Experimentally, Y2Fe17N3 (P63/mmc) has a saturation magnetisation of 1.46 T (Th2Ni17 type). At the r²SCAN level, hexagonal Y2Fe17N3 (No. 194) shows a magnetisation μ0M of 1.87 T and a spin polarization of the density of states at the Fermi level of 25 %.